[PBEsol] tetragonal GaBAs2 (P-4m2, no. 115), biaxially strained by +1% in the (001) plane: strain perpendicular to the (001) plane = -0.698 %
[PBEsol] TiAl3-type NbGa3, biaxially strained by +0.75% in the (001) plane: strain perpendicular to the (001) plane = -0.317 %